DFT results

Q: What does r²SCAN with HSE06 band edges give for Ru_Ti in rhombohedral BaTiO3 (#160) (remark: further charges may be stable)?
A: The unpaired-spin count for q = -2 is 0.00.

Task: estimate the r2SCAN result for Sc2C (#164).
Answer: mean atomic volume 18.1 Å³/atom

Q: What does r2SCAN give for YCu2Al4 (#62)?
A: The optical absorption per unit volume of a small spherical particle in water between 400 and 700 nm is 9.3 μm²/μm³ and the optical absorption per unit volume of a small spherical particle in water between 700 and 1350 nm is 5.0 μm²/μm³.

Task: estimate the r²SCAN+rVV10 result for single-layer GeS in contact with Td-MoTe2.
Answer: W_ad (unrelaxed) 0.311 J/m², interlayer spacing at the contact 3.178 Å, contact work function 4.787 eV and vacuum-level shift ΔE_vac upon sheet adsorption 0.049 eV

Q: What does r2SCAN give for LaAlSi (#109)?
A: The lightness in the CIE L*a*b* color space is 73, the CIELAB a* is 4, the CIELAB b* is 1 and the chroma C* is 4.

Q: What does PET-OMAD-S (machine-learned potential) give for Ti2MoAl (#123)?
A: The elastic stiffness c44 is 51.49 GPa, the polycrystalline Poisson's ratio ν (Hill average) is 0.324, the longitudinal wave speed c_L in a polycrystal is 5.923 km s⁻¹, the isotropic aggregate V_S is 3.025 km s⁻¹ and the θ_D from elastic constants is 403.3 K.

Task: estimate the r²SCAN+rVV10 shifted to the HSE06 gap result for C8H8Br2CoN2S2 (#15).
Answer: refractive index in the long-wavelength limit 1.94, optical permittivity ε_opt 3.78, refractive index at a wavelength of 589 nm 2.04, Δn (long-wavelength limit) 0.424, birefringence value (Δn) at λ = 589 nm 0.536 and Abbe number V_d 10

Task: estimate the HSE06+SOC result for positive charge carriers (holes) in MgSeO3·2H2O (#14) (remark: The holes are so heavy that they may hop rather than move in bands, which the calculation assumes).
Answer: thermopower S with 1e+18 carriers/cm³ at 900 K 825 uV/K, thermopower S with 1e+19 carriers/cm³ at 900 K 627 uV/K, thermopower S with 1e+20 carriers/cm³ at 900 K 428 uV/K and thermopower S with 1e+21 carriers/cm³ at 900 K 230 uV/K

Q: What does HSE06 give for Ti4GaC2S (#187)?
A: The mean atomic volume is 12.9 Å³/atom.

Q: What does HSE06 give for a nearest-neighbor V_S–V_Zn pair in cubic ZnS (remark: the host may rearrange around v_S–v_Zn(+2); shallow levels aren't counted)?
A: The maximum stable charge is 2 e.

Task: estimate the r2SCAN result for ordered RhIn0.75Ga0.25 (#123).
Answer: PDOS(E_F) of rhodium 4d orbitals per eV per atom of Rh 0.37, PDOS(E_F) of indium 5s orbitals per eV per atom of In 0.018, PDOS(E_F) of indium 5p orbitals per eV per atom of In 0.15, PDOS(E_F) of gallium 4s orbitals per eV per atom of Ga 0.020 and PDOS(E_F) of gallium 4p orbitals per eV per atom of Ga 0.13

Q: What does r2SCAN give for LaSc3S6 (#11)?
A: The optical permittivity ε_opt is 7.59, the vibrational part of the static dielectric constant is 11.3, the real part of the refractive index is 2.76, the Δn is 0.053, the reflectivity below the band gap is 0.219 and the high-frequency polarizability α_∞ is 34.8 Å³ per formula unit.

Q: What does r²SCAN+U+rVV10 give for RbNiRhBr6 (#149)?
A: The magnitude of e²qQ/h at the Br site is 245 MHz and the position of the highest-frequency peak in the bromine NQR spectrum is 139 MHz.

Q: What does r²SCAN+rVV10 give for Mg3Si2O5(OH)4 (#157)?
A: The theoretical smallest direct gap is 4.98 eV.

Q: What does r2SCAN give for Ni3IrB2 (C2/m)?
A: The G is 69.1 GPa, the E is 189 GPa, the Poisson ratio is 0.37, the D_calc is 10.7 g/cm3, the bulk modulus under hydrostatic loading is 228 GPa and the universal anisotropic index is 4.1.

Q: What does r²SCAN+U give for Ba3Co2RuO9 (Cm)?
A: The energy above hull (E_hull) is 10 meV/atom and the D_calc is 6.49 g/cm3.

Task: estimate the r2SCAN result for neutral V_Mg in Bi2MgSnO6 (#146) (Mg-rich chemical potentials).
Answer: E_f 7.66 eV

Task: estimate the r2SCAN result for Mo4Al3 (I4/mmm).
Answer: mean interband ε″ (800–2500 nm) 27

Task: estimate the LDA result for ZrS2Br2 (#12) (ε_biax = -1% in the (001) plane).
Answer: E(ε) − E(0) 1.420 meV/atom and direction-averaged in-plane stress σ_ip (positive for tension) -0.952 GPa

Q: What does r2SCAN give for Hf3MnRh2 (#123)?
A: The PDOS(E_F) of hafnium 5d orbitals per eV per atom of Hf is 0.41, the PDOS(E_F) of manganese 3d orbitals per eV per atom of Mn is 0.23 and the PDOS(E_F) of rhodium 4d orbitals per eV per atom of Rh is 0.43.

Task: estimate the LDA result for Mg2NiAg (#225) (remark: without LO-TO splitting).
Answer: top zone-centre optical mode 293 cm⁻¹

Q: What does r2SCAN give for InTi4N2S (#187)?
A: The lightness in the CIE L*a*b* color space is 78, the CIELAB a* is 0.00, the CIELAB b* is 6 and the chroma C* is 6.

Q: What does r²SCAN+rVV10 shifted to the HSE06 gap give for Rb3TbSc2Se6 (#12)?
A: The refractive index in the long-wavelength limit is 2.35, the optical permittivity ε_opt is 5.53, the refractive index at a wavelength of 589 nm is 2.54, the Δn (long-wavelength limit) is 0.138, the birefringence value (Δn) at λ = 589 nm is 0.209 and the direct absorption onset at α = 1 μm⁻¹ is 3.17 eV.

Task: estimate the HSE06 result for the MgSnN2(0 1 0) surface (#33) (top layer MgSnN2, then MgSnN2, pattern: 2 of 2 that end so, from the bulk band edges).
Answer: surface electron affinity (EA) 3.73 eV